Crystal  Space group  Method  Result
CuIn$_{3}$P$_{2}$Se$_{2}$  P-4m2  MACE-MPA-0 (machine-learned potential)  cell volume 208.3 Å³; number of atoms in the cell 8
MgBeSe$_{2}$  P3m1  r2SCAN meta-GGA  volume of the unit cell (Z = 1) 86.38 Å³; volume per atom 21.59 Å³
CeSnF$_{7}$  P2$_{1}$  r2SCAN+U  unit-cell volume (18 atoms) 297.4 Å³; volume per atom 16.52 Å³
Sc2P  Pnma  r2SCAN meta-GGA  unit-cell volume 223.8 Å³; number of formula units Z 4
Cr$_{6}$O  P-31m  GAM  conventional cell volume (Z = 1) 76.89 Å³
Th$_{6}$RuSn$_{2}$  P-62m  r2SCAN meta-GGA  cell volume V 261.9 Å³; number of atoms in the cell 9
Cu3Au-type ZrPt$_{3}$  -  GGA-PBEsol  unit cell volume 63.83 Å³; number of atoms in the cell 4; volume per atom 15.96 Å³
C$_{9}$H$_{7}$NS$_{2}$  P2$_{1}$/c  r2SCAN+rVV10  unit cell volume 844.4 Å³; number of formula units Z 4
Pt$_{5}$AlP  P4/mmm  GGA-PBEsol  volume of the conventional unit cell 103.4 Å³; number of formula units Z 1
MgCd$_{3}$Hf$_{4}$Bi$_{4}$  Amm2  GGA-PBEsol  cell volume 575.1 Å³; number of atoms in the cell 24
PdCu14Ge  Amm2  r2SCAN meta-GGA  unit cell volume 381.1 Å³; number of atoms in the cell 32
Nb$_{7}$Rh$_{6}$  R-3m  r2SCAN meta-GGA  conventional cell volume (hexagonal axes, 39 atoms) 629.1 Å³
BiScSe3  P2/m  r2SCAN+rVV10  cell volume V 266.3 Å³; number of atoms in the cell 10; volume per atom 26.63 Å³
MoGaB4  P6/mmm  r2SCAN meta-GGA  unit cell volume (6 atoms) 56.83 Å³
Rb$_{2}$MnF$_{5}$  P4/mmm  PET-OMat-S (machine-learned potential)  unit cell volume (8 atoms) 161.3 Å³
Bi$_{2}$RuAlO$_{6}$  P4/mmm  MACE-MPA-0 (machine-learned potential)  cell volume V 118.2 Å³; number of atoms in the cell 10
Be$_{3}$CdTe$_{4}$  P-43m  r2SCAN meta-GGA  unit cell volume 205.0 Å³; number of atoms in the cell 8
TiMo$_{2}$CN$_{2}$  P3m1  PET-OMat-S (machine-learned potential)  cell volume 61.06 Å³; number of atoms in the cell 6
Cu$_{8}$Ga  I4/mmm  SevenNet-0 (machine-learned potential)  cell volume (18 atoms) 218.8 Å³
Cs$_{4}$NpPu$_{3}$Se$_{8}$  R-3m  r2SCAN+rVV10  conventional cell volume (hexagonal axes) 1620 Å³; number of formula units Z 3
LiNCO  R3m  GGA-PBEsol  cell volume V (hexagonal axes, 12 atoms) 128.3 Å³
Sc$_{2}$Pd$_{2}$Ga  Immm  PET-MAD-S 1.6 (machine-learned potential)  volume of the conventional unit cell 180.6 Å³; number of atoms in the cell 10
NbW$_{6}$Mo  P4/mmm  r2SCAN meta-GGA  cell volume V 129.0 Å³; number of atoms in the cell 8
BaBrI  P-62m  AM05  cell volume V 331.3 Å³; number of atoms in the cell 9; volume per atom 36.81 Å³
Sn3GeSe4  Imma  DFT-LDA  unit cell volume (32 atoms) 784.6 Å³; volume per atom 24.52 Å³
Sb$_{2}$WO$_{6}$  Aea2  PET-OMAD-S (machine-learned potential)  cell volume V (36 atoms) 486.1 Å³
Rb2NaRhI4Br2  C2/m  r2SCAN+D3(BJ)  volume of the conventional unit cell 723.0 Å³; number of atoms in the cell 20
Y$_{2}$Ni$_{3}$Si$_{6}$  Cmmm  r2SCAN meta-GGA  cell volume V 334.4 Å³; number of formula units Z 2; volume per atom 15.20 Å³
Ba$_{2}$InAs$_{2}$F  P4$_{2}$/mcm  r2SCAN+rVV10  unit cell volume (12 atoms) 344.4 Å³
MgSc$_{2}$Ir  P4/mmm  GGA-PBEsol  volume of the unit cell (4 atoms) 79.76 Å³
Cd$_{2}$SnSiBi$_{4}$  I-42m  DFT-LDA  unit cell volume 545.0 Å³; number of formula units Z 2
BaRh$_{3}$P$_{2}$  C2/m  r2SCAN meta-GGA  cell volume (Z = 4) 448.3 Å³; volume per atom 18.68 Å³